Calculated properties

Crystal  Space group  Theory  Remark  Result  measured
NbMn3Pd12  No. 123  r2SCAN  -  E_f -0.40 eV atom⁻¹  -
Ni3S4  No. 227  r²SCAN+D4  -  E_f -0.52 eV atom⁻¹  formation enthalpy = -301.2 kJ/mol (298 K)
Pt(001) on ZrO2(110) (polar orthorhombic hafnia structure)  -  r²SCAN+rVV10 with HSE06 band edges  -  Φ_Bn 2.83 eV  -
ScPdP  No. 216  PET-OMat-S (machine-learned potential)  -  average volume per atom 18.0 Å3/atom  -
CrB-type SrGe  -  r2SCAN  -  Im ε_inter at ħω = 0.5 eV 9.4; Im ε_inter at ħω = 0.75 eV 15; Im ε_inter at ħω = 1 eV 6.9; Im ε_inter at ħω = 1.25 eV 4.0; Im ε_inter at ħω = 1.5 eV 4.6; Im ε_inter at ħω = 2 eV 8.0  -
monoclinic molybdenum dioxide (10-1)/zinc-blende zinc telluride (110) junction  -  r²SCAN+rVV10  -  shortest interatomic distance across the interface 1.93 Å; interface dipole potential -0.143 eV  -
Ba(PF6)F  No. 2  r2SCAN  -  valence band edge slope dE_v/dT at 300 K with fixed lattice parameters 1.25 meV/K; zero-point shift ΔE_VBM without lattice expansion 511 meV; VBM renormalization at 300 K without thermal expansion 782 meV  -
MgNi2Si2  No. 139  r2SCAN  -  small-sphere absorption in water over the 400–700 nm range 25 μm²/μm³; small-sphere absorption in water over the 700–1350 nm range 3.9 μm²/μm³  -
Sc2InAlN4  P3m1  PBEsol  -  calculated electronic band gap 1.72 eV  -
Sr6AgAu2N  No. 14  r2SCAN  -  free-carrier plasma frequency 1.55 eV; √⟨v_F²⟩ 2.41 ×10⁵ m/s; ρ_0 × λ 53.9 ×10⁻¹⁶ Ω m²; min. plasma freq. 1.30 eV; Drude plasma energy (maximum over directions) 1.67 eV; product of resistivity and electron mean free path along the most favourable axis 46.0 ×10⁻¹⁶ Ω m²  -
Zr2Ti2In3  No. 65  r2SCAN  -  net magnetic moment μ 0.00 μB per atom  -
ScMn2C2  No. 70  r2SCAN  -  minimum manganese–carbon bond distance d_min 1.87 Å; minimum scandium–carbon bond distance d_min 2.35 Å  -
AlZrZn2  No. 38  HSE06  doubtful: it includes the strain energy of another functional's geometry  E_f -0.17 eV atom⁻¹  -
pentavanadium trisilicide/silicon (110) contact, with Cl segregation  -  r²SCAN with HSE06 band edges  this method failed its lab check  Φ_Bn 0.43 eV; Φ_Bp 0.69 eV  -
LiCd3  P63/mmc  r2SCAN  -  free-carrier plasma frequency 7.00 eV; √⟨v_F²⟩ 12.0 ×10⁵ m/s; ρ_0 × λ 12.4 ×10⁻¹⁶ Ω m²; min. plasma freq. 6.78 eV; Drude plasma energy (maximum over directions) 7.11 eV; product of resistivity and electron mean free path along the most favourable axis 12.3 ×10⁻¹⁶ Ω m²  -
Cu2PtSi  No. 44  r2SCAN  -  width of the hyperbolic region 0.00 eV; mean imaginary dielectric constant ε₂ due to interband transitions at wavelengths of 800 to 2500 nm 29  -